DFT results

1. cobalt nickel gold telluride Co₃Ni₂AuTe₂ (space group P3m1, #156): r2SCAN (remark: the magnetic order is undecided) magnetic moment 7.33 μB/formula unit
2. La(CN2)I (space group P21/m): r²SCAN+rVV10 magnetic moment 0.00 μB/formula unit
3. cinnabar (HgS): HSEsol magnetic moment 0.00 μB/formula unit
4. zavaritskite (BiOF) (space group P4/nmm, #129): PBE magnetic moment 0.00 μB/formula unit
5. Hg₅Cd₅Te₂S₈ (space group P2₁, #4): r²SCAN+rVV10 magnetic moment 0.00 μB/formula unit
6. cesium silver iron chloride Cs₂AgFeCl₆ (space group Cm, #8): r²SCAN+U+rVV10 magnetic moment 0.00 μB/formula unit
7. LaPd2Al2 (space group P4/nmm): r2SCAN magnetic moment 0.00 μB/formula unit
8. ThOs4As12 (space group Im-3): r2SCAN magnetic moment 0.00 μB/formula unit
9. MnPd₃Zn₁₂ intermetallic (space group P4/mmm, #123): r2SCAN magnetic moment 3.42 μB/formula unit
10. MnAu₂Sn intermetallic (space group Fm3̄m, #225): PBEsol magnetic moment 4.16 μB/formula unit
11. cubic Yb₂Ge₂O₇: r2SCAN magnetic moment 2.00 μB/formula unit
12. indium titanium oxide In₂TiO₅ (space group Pnma, #62): HSE06 magnetic moment 0.00 μB/formula unit
13. Mn₄CP (space group I422, #97): PBEsol+SOC (remark: doubtful: the result may owe much to the strain of another method's geometry; another spin order may be lower) magnetic moment 8.15 μB/formula unit
14. Ti₂GeO₃ (space group P4/mmm, #123): r²SCAN+U (remark: the magnetic order is undecided) magnetic moment 0.00 μB/formula unit
15. magnesium beryllium arsenide MgBe₂As₂ (space group P3̄m1, #164): HSE06 magnetic moment 0.00 μB/formula unit
16. Sc2Zn (space group Cmcm): r2SCAN magnetic moment 0.00 μB/formula unit